First-principles data

HP1-SiS2 (P21/c), +2.4% shear strain between [010] and [100] | G0W0+BSE | lowest direct exciton binding energy 0.687 eV | 589 nm refractive index with excitonic contributions included 2.207
C₆H₂B₂Cl₂O₄ (P1̄), under an applied pressure of 2 GPa | G0W0+BSE | lowest direct exciton binding energy 1.392 eV | lowest bright exciton energy 4.293 eV | 589 nm refractive index with excitonic contributions included 1.780
AgC₆F₅ (Cmcm) | HSE06+BSE | lowest direct exciton binding energy 1.473 eV | lowest bright exciton energy 3.113 eV | 589 nm refractive index with excitonic contributions included 1.944
YOI (R3̄m), +2.4% equibiaxial strain in (0001) | HSE06+BSE | lowest direct exciton binding energy 0.399 eV | 589 nm refractive index with excitonic contributions included 2.198